First-principles data

r2SCAN+rVV10 gives C10H20O2Si [P-1] a bulk modulus divided by modulus of rigidity of 1.79, a longitudinal sound velocity of 4.21 km s⁻¹, a transverse wave speed c_T of 2.38 km s⁻¹, an average elastic wave velocity v_m of 2.65 km s⁻¹, a Debye temperature (Θ_D) of 398 K and a glass limit of κ_lat of 1.3 W/(m·K).
HSE06 gives Ca2PdIn [Cmmm, no. 65] an average volume per atom of 25.4 A^3/atom.
r2SCAN predicts that Cu2CoGeSe4 [I-4, no. 82] has a hole effective mass m_h* in the (001) plane of 0.80 m₀ and a hole effective mass along c of 0.56 m₀.
r2SCAN predicts that Zr3Zn5 [Cmcm] has a mean Bader atomic volume of zirconium of 15.9 Å3 and a mean Bader atomic volume of zinc of 18.3 Å3.
LDA predicts that Ta3Ru [Pm-3n, no. 223] has a D(E) averaged from about 0.2 eV below to about 0.2 eV above E_F of 0.632 states/eV per atom.
r2SCAN predicts that Cr2AlB6 [P6/mmm, no. 191] has a calculated band-gap energy of 0.00 eV.
TASK predicts that LiAt [F-43m, no. 216] has a calculated minimum direct energy gap of 5.915 eV.
PBEsol predicts that Zn3CdO2Se2 [C2, no. 5] has a hole effective mass (harmonic mean over directions) of 1.939 m₀, a shear modulus (VRH average) of 26.28 GPa, a Young's modulus (Voigt–Reuss–Hill average) of 71.85 GPa, a largest normal-mode wavenumber at the simulation cell's Brillouin-zone center of 452.6 1/cm, a Poisson's ratio (Hill) of 0.367 and a longitudinal sound velocity v_l (polycrystalline) of 4.574 km s⁻¹.
r2SCAN+rVV10 predicts that SrAl2Se2S2 [Cccm, no. 66] (at T = 600 K) has a wavenumber below which modes carry 50% of the heat in a polycrystal with 100 nm grains of 56 1/cm and a wavenumber below which modes carry 90% of the heat in a polycrystal with 100 nm grains of 184 1/cm.
r2SCAN predicts that Cu3VO6 [C2/m] has a magnetization M of 0.40 μB/atom.
r2SCAN+rVV10 gives WMo2Se2S4 [P3m1] an E_above_hull of 20 meV atom⁻¹, a cohesive energy per atom of 5.10 eV/atom, a volumetric mass density of 6.27 g/cm³ and a DFT+SOC formation energy of -0.858 eV/atom.
r2SCAN+U predicts that CsCr(AsO4)2 [C2/m] has an E_f of -1.57 eV/atom.